{"compound": "HfMoFe", "space_group": "Imma", "method": "r2SCAN", "volume [Å^3/atom]": 16}
{"compound": "CeTh3O8", "space_group": "#47", "method": "HSE06", "calculated lowest direct bandgap [eV]": 3.46}
{"compound": "Cu6GaO8", "space_group": "#225", "method": "r2SCAN", "stiffness matrix element C11 [GPa]": 218, "stiffness matrix element C12 [GPa]": 124, "stiffness matrix element C44 [GPa]": 18.5}
{"compound": "Zn2Sc3InO8", "space_group": "#166", "method": "MACE-MPA-0 (machine-learned potential)", "lowest optical-branch frequency at the BZ center (negative for an imaginary mode) [1/cm]": 90.43}
{"compound": "MgWO4 (magnesium tungstate)", "space_group": "#15", "method": "r2SCAN+rVV10", "zz component of the Mg electric-field-gradient tensor in its principal axis system [×10²¹ V/m²]": 1.13, "(V_xx − V_yy)/V_zz at the Mg site": 0.34, "Mg NQCC (absolute value) [MHz]": 5.46, "highest-frequency Mg NQR line [MHz]": 1.60, "zz component of the W electric-field-gradient tensor in its principal axis system [×10²¹ V/m²]": 30.0, "(V_xx − V_yy)/V_zz at the W site": 0.25}
{"compound": "Mg5Au3", "space_group": "#65", "method": "r2SCAN", "remark": "doubtful: the k-mesh, or the interpolation on it, may be too coarse", "unit cell dimension a [Å]": 6.982, "unit-cell parameter b [Å]": 9.289, "c-axis lattice parameter [Å]": 4.511}
{"compound": "PtTe", "space_group": "#166", "system": "+2.4% [1-100] uniaxial strain, lateral dimensions fixed", "method": "vdW-DF3-opt1", "DOS within ~0.2 eV of E_F [states/eV per atom]": 0.474, "mean carrier speed at the Fermi energy [10⁵ m/s]": 7.737}
{"compound": "ZrFeGa5", "space_group": "#123", "method": "r2SCAN", "logarithmic derivative of the magnetic moment with respect to volume": 2.60, "hydrostatic bulk modulus [GPa]": 105}
{"compound": "indium arsenide (110) (F-43m)/AlInAs2(112) (P-4m2) [zincblende (110)] heterojunction, coincidence cell 2", "method": "HSE06", "remark": "not checked against measurements", "valence band step from AlInAs2 to InAs [eV]": 0.20, "conduction band step from AlInAs2 to InAs [eV]": -0.92}
{"compound": "Rh2PtSb", "space_group": "#123", "method": "r2SCAN", "DOS(E_F) (with SOC) [per eV per atom]": 0.68}
{"compound": "Ca4In2N", "space_group": "#141", "method": "r2SCAN + SOC", "remark": "The undoped crystal's own electrons and holes change the coefficient by 10 μV/K or more up to 10²⁰ per cm³ at 300 K, up to 10²¹ at 600 K and up to 10²¹ at 900 K, and the second set's often at heavier doping and lower temperature too. Those values hang on the overlap, and on giving electrons and holes the same relaxation time. r2SCAN can close a real gap. HSE06 gives these bands no gap", "undoped Seebeck coefficient at 300 K in the density-of-states scattering model [μV/K]": -15}
{"compound": "C4H17MnN3O10S", "space_group": "#2", "method": "r2SCAN+U+rVV10 shifted to the HSE06 gap", "zero-frequency electronic refractive index": 1.59, "optical dielectric constant": 2.52, "589 nm refractive index": 1.61, "double refraction at long wavelengths": 0.181, "birefringence at a wavelength of 589 nm": 0.211, "V-number": 29}